With DFT-r2SCAN, we obtain for Nb14MoSn (P4/mmm) a states at the Fermi level of 1.12 per eV per atom.
Calculations on Nb2PdGa3 (P6_3/mmc) with DFT-r2SCAN yield a states at the Fermi level of 0.27 per eV per atom.
With DFT-r2SCAN, we obtain for Ca2Zn3Al6 (P-62m) a states at the Fermi level of 0.31 per eV per atom.
Calculations on TiRhZn2 (P2_1/m) with DFT-r2SCAN yield a states at the Fermi level of 0.54 per eV per atom.
Calculations on Ti3NiBi (P2_1/m) with DFT-r2SCAN yield a states at the Fermi level of 0.56 per eV per atom.
Calculations on YPdZn4 (Cmcm) with DFT-r2SCAN yield a states at the Fermi level of 0.46 per eV per atom.
With DFT-r2SCAN, we obtain for LaAuZn2Al (Imm2) a states at the Fermi level of 0.52 per eV per atom.
Calculations on Ca4RhIr (C2/c) with DFT-r2SCAN yield a states at the Fermi level of 0.39 per eV per atom.